Computed values

Compound & Space group & System & Theory & Remark & Energy of defect formation with the Fermi level at the gap centre [eV] \\
\hline
Cu2InAlS4 & I-42m & Mg on Al's site, in the growth that favours it most & r2SCAN with HSE06 band edges & - & 0.28 \\
orthorhombic InMgS$_4$Y & Imma, no. 74 & lithium on the magnesium site, in the growth that favours it most & r2SCAN with HSE06 band edges & - & 1.11 \\
monoclinic BaGa$_2$Ge$_2$O$_8$ & P2$_1$/c, no. 14 & antisite germanium on the gallium sublattice, site 4e at 0.07 0.69 0.06, in the growth that favours it most & r2SCAN with HSE06 band edges & - & -0.75 \\
orthorhombic BO$_2$SeY & Cmc2$_1$, no. 36 & oxygen vacancy, site 4a at 0 0.03 0.08, in the growth that favours it most & r2SCAN with HSE06 band edges & - & 1.40 \\
V2WO8 & Cm & interstitial V, in the growth that favours it most & r2SCAN with HSE06 band edges & further charges may be stable & -3.15 \\
3R-CuLaO$_2$ & - & carbon on the oxygen site, in the growth that favours it most & r2SCAN with HSE06 band edges & - & 8.47 \\
rhombohedral AsSiTe$_3$ & R$\bar{3}$, no. 148 & antimony on the tellurium site, in the growth that favours it most & r2SCAN+rVV10 with HSE06 band edges & - & 0.57 \\
rhombohedral CsS$_2$Tm & R$\bar{3}$m, no. 166 & antisite cesium on the thulium sublattice, in the growth that favours it most & r2SCAN+rVV10 with HSE06 band edges & further charges may be stable & 2.53 \\